DFT results

Crystal & Space group & System & Functional & Remark & Result \\
\hline
orthorhombic Zr$_{3}$O$_{3}$N$_{2}$ & Cmcm & $\mathrm{C_{O}}$, Wyckoff position 4c at (0, 0.75, 0.25), growth conditions giving the defect its lowest formation energy & r2SCAN with HSE06 band edges & further charges may be stable & formation energy E$_{f}$ of the defect with charge -2 for a Fermi level at the top of the valence band 7.54 eV \\
trigonal Sc$_{2}$CF$_{2}$ & P-3m1 & $\mathrm{V_{C}}$, at the chemical potential limit most favorable to the defect & r2SCAN+rVV10 with HSE06 band edges & further charges may be stable & formation energy E$_{f}$ of the defect with charge +3 for a Fermi level at the top of the valence band -2.66 eV; formation energy E$_{f}$ of the defect with charge +2 for a Fermi level at the top of the valence band -2.62 eV; formation energy E$_{f}$ of the defect with charge +1 for a Fermi level at the top of the valence band -0.84 eV \\
rhombohedral potassium lanthanum sulfide KLaS$_{2}$ & R-3m & $\mathrm{F_{S}}$, at the chemical potential limit most favorable to the defect & r2SCAN+rVV10 with HSE06 band edges & - & formation energy E$_{f}$ of the defect with charge +1 for a Fermi level at the top of the valence band -2.15 eV; formation energy E$_{f}$ of the defect with charge 0 for a Fermi level at the top of the valence band 1.26 eV \\
edgarbaileyite (Hg$_{6}$Si$_{2}$O$_{7}$) & - & $\mathrm{F_{O}}$, Wyckoff position 8j (0.19, 0.18, 0.26), chemical potentials set by the decomposition products & r2SCAN with HSE06 band edges & - & formation energy E$_{f}$ of the defect with charge +1 for a Fermi level at the top of the valence band -0.62 eV; formation energy E$_{f}$ of the defect with charge -1 for a Fermi level at the top of the valence band 3.47 eV \\
orthorhombic cadmium zinc selenide Cd$_{2}$ZnSe$_{3}$ & Imm2 & $\mathrm{Sm_{Cd}}$, at the chemical potential limit most favorable to the defect & r2SCAN+rVV10 with HSE06 band edges & - & formation energy E$_{f}$ of the defect with charge +1 for a Fermi level at the top of the valence band 0.05 eV; formation energy E$_{f}$ of the defect with charge 0 for a Fermi level at the top of the valence band 1.74 eV \\
tetragonal Mg$_{2}$B$_{24}$C & P-4n2 & $\mathrm{V_{Mg}}$, Wyckoff position 2c at (0, 0.5, 0.25), growth conditions giving the defect its lowest formation energy & r2SCAN with HSE06 band edges & further charges may be stable & formation energy E$_{f}$ of the defect with charge -1 for a Fermi level at the top of the valence band 2.39 eV; formation energy E$_{f}$ of the defect with charge -2 for a Fermi level at the top of the valence band 2.60 eV \\
gamma-Y$_{2}$Si$_{2}$O$_{7}$ & - & $\mathrm{H_{i}}$, at the chemical potential limit most favorable to the defect & r2SCAN with HSE06 band edges & - & formation energy E$_{f}$ of the defect with charge +1 for a Fermi level at the top of the valence band -1.97 eV; formation energy E$_{f}$ of the defect with charge 0 for a Fermi level at the top of the valence band 3.19 eV; formation energy E$_{f}$ of the defect with charge -1 for a Fermi level at the top of the valence band 6.50 eV \\
orthorhombic sodium silver fluoride Na$_{4}$AgF$_{5}$ & Immm & $\mathrm{V_{F}}$, lattice site 4j, frac. coords. 0.5 0 0.11, grown under conditions where the defect forms most readily & r2SCAN with HSE06 band edges & further charges may be stable & formation energy E$_{f}$ of the defect with charge +1 for a Fermi level at the top of the valence band 0.76 eV; formation energy E$_{f}$ of the defect with charge 0 for a Fermi level at the top of the valence band 2.99 eV; formation energy E$_{f}$ of the defect with charge -1 for a Fermi level at the top of the valence band 5.68 eV \\
ordered Hf$_{0.5}$Zr$_{0.5}$O$_{2}$ & P2$_{1}$ & $\mathrm{Mg_{Zr}}$, at the chemical potential limit most favorable to the defect & r2SCAN with HSE06 band edges & further charges may be stable & formation energy E$_{f}$ of the defect with charge 0 for a Fermi level at the top of the valence band 3.02 eV; formation energy E$_{f}$ of the defect with charge -1 for a Fermi level at the top of the valence band 4.39 eV; formation energy E$_{f}$ of the defect with charge -2 for a Fermi level at the top of the valence band 5.51 eV \\
half-Heusler VRuSb & - & $\mathrm{Va_{V}}$, at the chemical potential limit most favorable to the defect & r2SCAN with HSE06 band edges & - & formation energy E$_{f}$ of the defect with charge -3 for a Fermi level at the top of the valence band 4.00 eV \\
cubic ordered Cd$_{0.25}$Zn$_{0.75}$Se & P-43m & $\mathrm{In_{Cd}}$, at the chemical potential limit most favorable to the defect & r2SCAN with HSE06 band edges & - & formation energy E$_{f}$ of the defect with charge +1 for a Fermi level at the top of the valence band -1.30 eV; formation energy E$_{f}$ of the defect with charge 0 for a Fermi level at the top of the valence band 0.78 eV \\
rock salt CaSe & Fm-3m & $\mathrm{Li_{Ca}}$, at the chemical potential limit most favorable to the defect & r2SCAN+rVV10 with HSE06 band edges & further charges may be stable & formation energy E$_{f}$ of the defect with charge +1 for a Fermi level at the top of the valence band 1.80 eV; formation energy E$_{f}$ of the defect with charge 0 for a Fermi level at the top of the valence band 1.17 eV; formation energy E$_{f}$ of the defect with charge -1 for a Fermi level at the top of the valence band 1.49 eV \\
orthorhombic zirconium oxide ZrO$_{2}$ & Pca2$_{1}$ & $\mathrm{Ag_{Zr}}$, at the chemical potential limit most favorable to the defect & r2SCAN with HSE06 band edges & - & formation energy E$_{f}$ of the defect with charge -1 for a Fermi level at the top of the valence band 5.22 eV; formation energy E$_{f}$ of the defect with charge -2 for a Fermi level at the top of the valence band 7.23 eV; formation energy E$_{f}$ of the defect with charge -3 for a Fermi level at the top of the valence band 10.13 eV \\
tetragonal K$_{4}$Nb$_{8}$SiO$_{18}$(PO$_{4}$)$_{4}$ & P-4m2 & $\mathrm{Ba_{K}}$, 1a site at x = 0, y = 0, z = 0, growth conditions giving the lowest defect formation energy & r2SCAN with HSE06 band edges & further charges may be stable; By its imaginary polar vibration the perfect crystal would distort at 0 K, and these numbers are for the undistorted form & formation energy E$_{f}$ of the defect with charge +1 for a Fermi level at the top of the valence band -2.81 eV \\
rhombohedral thallium bismuth telluride TlBiTe$_{2}$ & R-3m & $\mathrm{Ni_{Bi}}$, at the chemical potential limit most favorable to the defect & r2SCAN+rVV10 with HSE06 band edges & further charges may be stable & formation energy E$_{f}$ of the defect with charge -1 for a Fermi level at the top of the valence band 1.21 eV; formation energy E$_{f}$ of the defect with charge -2 for a Fermi level at the top of the valence band 2.16 eV; formation energy E$_{f}$ of the defect with charge -3 for a Fermi level at the top of the valence band 2.99 eV \\
trigonal calcium magnesium arsenide CaMg$_{2}$As$_{2}$ & P-3m1 & $\mathrm{Ca_{i}}$, at the chemical potential limit most favorable to the defect & r2SCAN with HSE06 band edges & further charges may be stable & formation energy E$_{f}$ of the defect with charge +2 for a Fermi level at the top of the valence band -0.47 eV; formation energy E$_{f}$ of the defect with charge +1 for a Fermi level at the top of the valence band 1.33 eV; formation energy E$_{f}$ of the defect with charge 0 for a Fermi level at the top of the valence band 3.21 eV \\